Simulation summary

C13H18BrNO2 (space group P21) | r²SCAN+rVV10 | principal EFG component V_zz at the N site: -1.93 ×10²¹ V/m² | EFG asymmetry parameter η at the N site: 0.69 | absolute value of eQV_zz/h at the nitrogen nucleus: 0.956 MHz | position of the highest-frequency peak in the nitrogen NQR spectrum: 0.882 MHz | principal EFG component V_zz at the Br site: -6.72 ×10²¹ V/m² | EFG asymmetry parameter η at the Br site: 0.76
Sc2HfRh (space group P4/mmm) | DFT-r2SCAN | minimum scandium–rhodium bond distance d_min: 2.78 Å | minimum scandium–hafnium bond distance d_min: 3.20 Å
In0.6875Al0.3125P0.875Sb0.125/MgS0.25Se0.4375Te0.3125, (110) orientation, at the in-plane lattice constant of InP | HSE06 + spin-orbit coupling (remark: this method failed a lab check: barrier for electrons) | conduction band lineup (MgS0.25Se0.4375Te0.3125 measured from In0.6875Al0.3125P0.875Sb0.125): 0.511 eV
SiTi2 (space group P31m), neutral silicon vacancy (site 2 of 2), 27-atom simulation cell | r²SCAN-L | D(E) averaged from about 0.4 eV below to about 0.4 eV above E_F: 0.828 states/eV per atom
Li2Mg2O12S3 (space group Pbcn), chlorine replacing oxygen, 8d site (0.06, 0.45, 0.64) | r²SCAN with HSE06 band edges | no. of unpaired e⁻ (charge +1): 0.00 | no. of unpaired e⁻ (charge 0): 1 | no. of unpaired e⁻ (charge -1): 0.00
O4TiZn2(001) slab (space group Imma), top layer Ti2O4, then Zn, from the bulk band edges | DFT-r2SCAN | surface electron affinity χ: 4.39 eV
In3Pd3Pt3Sc2Zr (space group Imm2) | DFT (LDA) | D(E) averaged from about 0.4 eV below to about 0.4 eV above E_F: 0.530 states/eV per atom
AuBiS2 (space group R-3m) | WC | atomic volume: 28.7 Å³ per atom
Y3Cu5Al6 (space group Pmmn) | DFT-r2SCAN | electronic density of states at the Fermi level N(E_F): 0.36 per eV per atom
Co3S4 (space group Fd-3m) | PBE+D3 (remark: D3 may have made this false) | net magnetic moment μ: 0.00 μ_B/atom
AlBaCuSr (space group R3m) | r²SCAN+rVV10 | L*: 85 | a* value: -2 | color parameter b*: 8 | CIELAB chroma C*: 8
P2Pt5 (space group C2/c) | DFT-r2SCAN | elastic constant C11: 295 GPa | elastic constant C12: 151 GPa | elastic constant C13: 169 GPa | elastic constant C22: 312 GPa | elastic constant C23: 189 GPa | elastic constant C33: 327 GPa
BiCo2BP2O10 (space group P21/m) | r²SCAN+U | E above hull: 0.0 meV atom⁻¹ | mass per unit volume: 5.31 g cm⁻³ | E_form (SOC): -2.131 eV per atom [experiment: BiCo2BP2O10 (phase not stated): density 5.319 g/cm³ (single crystal, calculated from X-ray cell)]
Ge2LaPd2 (space group P4/nmm) | DFT-r2SCAN | unscreened Drude plasma frequency ħω_p: 4.59 eV | smallest principal value of unscreened ħω_p: 3.01 eV | lowest bulk plasmon energy: 12.90 eV | localized surface plasmon resonance quality factor −ε_1/ε_2 at 633 nm: 0.27 | solar energy absorption of an opaque layer: 40 % | light transmittance τ_v of a 10 nm layer: 36 %
Ca2Ru3O8 (space group C2/m) | DFT-r2SCAN | elastic constant C44: 45.7 GPa | elastic constant C55: 50.0 GPa | elastic constant C66: 29.7 GPa | elastic constant C15: -1.4 GPa | elastic constant C25: 1.9 GPa | elastic constant C35: -6.2 GPa
Suzuki-type Br8MnNa6 | r²SCAN+U+rVV10 | mean-field critical temperature: 1.0 K | θ_CW: -3.1 K | magnon bandwidth W: 0.21 meV